{"formula": "r-BN", "sg": "#160", "case": "+2% biaxial strain in the (0001) plane", "xc": "PBEsol on HSE06 bands + spin-orbit coupling", "remark": "doubtful: the result may have an error that comes from the set-up or the analysis", "electron mobility at 300 K (mean over directions) [cm²/(V s)]": 286.5, "electron mobility at 300 K (in the strained plane, on average) [cm²/(V s)]": 344.5, "electron mobility at 300 K (normal to the strained plane) [cm²/(V s)]": 170.4, "measured": "BN (zincblende, F-43m): electron mobility = 200 cm²/(V s) (n-type, highest achieved, donor density 6e16 cm-3)"}
{"formula": "Sc2HfTe4", "sg": "#12", "xc": "DFT-HSE06", "calculated band gap with spin-orbit coupling [eV]": 0.00}
{"formula": "LiCrGe2O6", "sg": "#15", "xc": "r²SCAN+U", "quadrupole coupling size (Cr) [MHz]": 6.72, "highest NQR line (Cr) [MHz]": 3.64, "field gradient Vzz (Ge) [×10²¹ V/m²]": -5.73, "field gradient's asymmetry (Ge)": 0.67, "quadrupole coupling size (Ge) [MHz]": 27.1, "highest NQR line (Ge) [MHz]": 4.36}
{"formula": "ordered CdSe0.5S0.5", "sg": "#156", "case": "Cr incorporated on the Cd sublattice, site 1b at 1/3 2/3 0.48", "xc": "r²SCAN+rVV10 with HSE06 band edges", "zero phonon line (hole capture at charge 0) [eV]": 0.92, "relaxation energy (hole capture at charge 0) [eV]": 0.30, "mean phonon energy (hole capture at charge 0) [meV]": 23, "lower bound on the Huang Rhys factor (hole capture at charge 0)": 12.9, "classical barrier to nonradiative capture (hole capture at charge 0) [eV]": 0.32, "emission peak if radiative (hole capture at charge 0) [eV]": 0.62}
{"formula": "Ba4Mn3O10", "sg": "#64", "xc": "r²SCAN+U", "density [g/cm³]": 6.08, "energy above competing phases [meV/atom]": -10}
{"formula": "HfRu4Zn2Ge", "sg": "#123", "xc": "DFT-r2SCAN", "density of states within about 0.2 eV of the Fermi level [states/eV per atom]": 0.904}
{"formula": "Sr4AsNTe", "sg": "#63", "xc": "r²SCAN + spin-orbit coupling", "remark": "The undoped crystal's own electrons and holes change the coefficient by 10 μV/K or more up to 10¹⁹ per cm³ at 900 K, and the second set's often at heavier doping and lower temperature too. Those values hang on the gap, and on giving electrons and holes the same relaxation time. r2SCAN usually makes a gap too narrow. HSE06 gives these bands a gap of 1.13 eV", "undoped Seebeck coefficient with scattering by density of states (600 K) [μV/K]": -508, "undoped Seebeck coefficient with scattering by density of states (900 K) [μV/K]": -363}
{"formula": "Ca5MnO6", "sg": "#12", "xc": "r²SCAN+U", "rms displacement along one axis at 298 K (Ca) [Å]": 0.069, "rms displacement along one axis at 298 K (Mn) [Å]": 0.091, "rms displacement along one axis at 298 K (O) [Å]": 0.078}